{"formula": "sphalerite zinc selenide", "case": "bands: hse06, direction: fastest, kelvin: 300, field: 100, length: 50, mass: 0.14, screening: 0.056", "xc": "ensemble Monte Carlo (on r2SCAN's valleys corrected by HSE06, with an input set by hand)", "remark": "with an input chosen by hand", "electron v_avg from x = 0 to 50 nm under an applied field of 100 kV/cm [10⁷ cm/s]": 2.96, "electron mobility parallel to the electric field (Monte Carlo) [cm²/(V s)]": 660}
{"formula": "MgCd2Te3", "sg": "Cc", "case": "bands: r2scan, direction: fastest, kelvin: 300, field: 100, length: 50", "xc": "Monte Carlo on r2SCAN's valleys", "electron v_avg from x = 0 to 50 nm under an applied field of 100 kV/cm [10⁷ cm/s]": 3.14, "electron mobility parallel to the electric field (Monte Carlo) [cm²/(V s)]": 700}